DFT results

Task: estimate the r²SCAN+rVV10 result for glassy As39Sb24Se37 (remark: a learned potential made the glass).
Answer: vibrational entropy (300 K) 5.11 k_B per atom and zero-point energy per atom 24.3 meV per atom

Q: What does r²SCAN+rVV10 give for glassy (Al2O3)0.333(SrO)0.427(TiO2)0.24 (remark: a learned potential made the glass)?
A: The vibrational entropy (300 K) is 2.25 k_B per atom and the zero-point energy per atom is 76.1 meV per atom.

Task: estimate the r²SCAN+rVV10 result for glassy (HfO2)0.7(BaO)0.3 (remark: a learned potential made the glass).
Answer: vibrational entropy (300 K) 2.85 k_B per atom and zero-point energy per atom 60.4 meV per atom

Task: estimate the r²SCAN+rVV10 result for amorphous Zn54Ga46 oxide (remark: a learned potential made the glass).
Answer: vibrational entropy (300 K) 2.60 k_B per atom and zero-point energy per atom 64.5 meV per atom

Q: What does r²SCAN+rVV10 give for amorphous Ge18Sb6Se76 (remark: a learned potential made the glass)?
A: The vibrational entropy (300 K) is 5.05 k_B per atom and the zero-point energy per atom is 26.6 meV per atom.

Q: What does r²SCAN+rVV10 give for amorphous Sb59Te41 (remark: a learned potential made the glass)?
A: The vibrational entropy (300 K) is 6.03 k_B per atom and the zero-point energy per atom is 17.1 meV per atom.

Q: What does r²SCAN+rVV10 give for glassy Ge39As22Te39 (remark: a learned potential made the glass)?
A: The vibrational entropy (300 K) is 5.16 k_B per atom and the zero-point energy per atom is 23.7 meV per atom.

Q: What does r²SCAN give for melt-quenched amorphous Co71Hf14B15 (remark: a learned potential made the glass)?
A: The vibrational entropy (300 K) is 3.43 k_B per atom and the zero-point energy per atom is 42.9 meV per atom.